At the EAM (force field) level, MgPd4Au4 in I4/mmm shows a Hill-averaged shear modulus G_H of 32.88 GPa, a Young's modulus (Voigt–Reuss–Hill average) of 92.01 GPa, a C11 of 203.4 GPa, a C12 of 106.9 GPa, a C13 of 142.4 GPa and a C33 of 180.0 GPa.
At the PET-OMAD-S (machine-learned potential) level, ZrRu2SiGe in P4/mmm (1:1 superlattice) shows a Hill-averaged shear modulus G_H of 64.12 GPa, a Young's modulus (Voigt–Reuss–Hill average) of 172.0 GPa, a ν_H of 0.341, a longitudinal wave velocity of the polycrystalline aggregate of 5.656 km s⁻¹, an aggregate shear-wave velocity V_S of 2.779 km s⁻¹ and a θ_D from elastic constants of 370.5 K.
According to SevenNet-l3i5 (machine-learned potential), HfTi2N in Cmmm has a Hill-averaged shear modulus G_H of 41.72 GPa, a Young's modulus (Voigt–Reuss–Hill average) of 111.6 GPa, a ν_H of 0.338, a longitudinal wave velocity of the polycrystalline aggregate of 4.619 km s⁻¹, an aggregate shear-wave velocity V_S of 2.288 km s⁻¹ and a θ_D from elastic constants of 309.9 K.
At the MACE-MPA-0 (machine-learned potential) level, BaCaOsO6 in P3 shows a Hill-averaged shear modulus G_H of 30.77 GPa, a Young's modulus (Voigt–Reuss–Hill average) of 80.27 GPa, a maximum zone-centre vibrational frequency of the computational cell of 758.7 cm⁻¹, a Ca2OsO6–Ba2OsO6 mixing energy (P-3 endmembers as reference) of 45.26 meV atom⁻¹, a ν_H of 0.304 and a longitudinal wave velocity of the polycrystalline aggregate of 4.212 km s⁻¹.
At the SevenNet-l3i5 (machine-learned potential) level, BaSrCa2S8 in P422 shows a Hill-averaged shear modulus G_H of 21.64 GPa, a Young's modulus (Voigt–Reuss–Hill average) of 55.43 GPa, a C11 of 67.73 GPa, a C12 of 45.46 GPa, a C13 of 20.40 GPa and a C33 of 73.44 GPa.
At the GGA-PBEsol level, MgCu2I4 in I-42m shows a Hill-averaged shear modulus G_H of 10.14 GPa, a Young's modulus (Voigt–Reuss–Hill average) of 26.29 GPa, a C11 of 32.00 GPa, a C12 of 20.44 GPa, a C13 of 16.19 GPa and a C33 of 26.32 GPa.
According to r²SCAN, Sr2Mn2SnGe in Imma (remark: not the ground state; doubtful) has a Hill-averaged shear modulus G_H of 29.79 GPa, a Young's modulus (Voigt–Reuss–Hill average) of 72.50 GPa, a maximum zone-centre vibrational frequency of the computational cell of 189.4 cm⁻¹, a ν_H of 0.217, a longitudinal wave velocity of the polycrystalline aggregate of 4.089 km s⁻¹ and an aggregate shear-wave velocity V_S of 2.458 km s⁻¹.
According to GGA-PBEsol, La2ZnPtO6 in R-3 has a Hill-averaged shear modulus G_H of 52.50 GPa, a Young's modulus (Voigt–Reuss–Hill average) of 142.8 GPa, a total-energy difference E − E_P21/c of 14.83 meV atom⁻¹, a ν_H of 0.360 and a longitudinal wave velocity of the polycrystalline aggregate of 5.305 km s⁻¹.
At the GGA-PBEsol level, Sr3GeS in Pm-3m shows a Hill-averaged shear modulus G_H of 22.36 GPa, a Young's modulus (Voigt–Reuss–Hill average) of 55.04 GPa, a C11 of 91.92 GPa, a C12 of 5.17 GPa, a C44 of 13.86 GPa and a ν_H of 0.231.
At the SevenNet-0 (machine-learned potential) level, MgGa2S4 in R3m shows a Hill-averaged shear modulus G_H of 18.28 GPa, a Young's modulus (Voigt–Reuss–Hill average) of 50.50 GPa, a C11 of 112.8 GPa, a C12 of 61.23 GPa, a C13 of 44.65 GPa and a C33 of 111.8 GPa.
At the MACE-MPA-0 (machine-learned potential) level, Sc4SnTe3 in Pm-3m shows a Hill-averaged shear modulus G_H of 34.43 GPa, a Young's modulus (Voigt–Reuss–Hill average) of 86.16 GPa, a C11 of 141.7 GPa, a C12 of 15.77 GPa, a C44 of 22.43 GPa and a ν_H of 0.251.
At the GGA-PBEsol level, CaLiAs in P-6m2 shows a Hill-averaged shear modulus G_H of 29.08 GPa, a Young's modulus (Voigt–Reuss–Hill average) of 71.77 GPa, a C11 of 106.1 GPa, a C12 of 31.47 GPa and a C13 of 7.91 GPa.